Simulation summary

| Formula | Space group | Functional | Remark | Result |
|---|---|---|---|---|
| BiSn3 | I-42d, No. 122 | r2SCAN | - | unit cell volume (16 atoms) 466.8 Å³ |
| SrPd5H6 | P3m1 | r2SCAN | - | unit cell volume 135.0 Å³; number of formula units Z 1 |
| ScCaGe2 | Amm2, No. 38 | r2SCAN | - | unit cell volume (Z = 2) 172.7 Å³ |
| Ti2CaBaO6 | I4mm, No. 107 | rigid-ion Morse (force field) | doubtful: it relaxed to a cell whose proportions differ from the given one's by over 8% | unit cell volume (20 atoms) 243.1 Å³ |
| HgCdSe2 | Pmn21, No. 31 | LDA | - | unit cell volume 222.1 Å³; number of formula units Z 2 |
| SrLi2SiTe4 | I222 | WC | - | unit cell volume (16 atoms) 469.4 Å³ |
| Ti3MoN2 | Pc | PBEsol | - | unit cell volume (12 atoms) 145.4 Å³ |
| Re2YSiC | Cmcm, No. 63 | r2SCAN | - | unit cell volume (20 atoms) 310.0 Å³; volume per atom 15.50 Å³ |
| V5ZrCN5 | P3m1, No. 156 | PBEsol | - | unit cell volume 107.7 Å³; number of formula units Z 1 |
| RuCo3Eu2P4 | C222, No. 21 | r2SCAN | - | unit cell volume 320.8 Å³; number of formula units Z 2; volume per atom 16.04 Å³ |
| GaCuSeTe | I212121, No. 24 | HSEsol+SOC | - | unit cell volume (Z = 4) 383.6 Å³ |
| Ga2Mg6Sr | P4/mmm, No. 123 | HSE06 | - | unit cell volume 214.5 Å³; number of formula units Z 1; volume per atom 23.83 Å³ |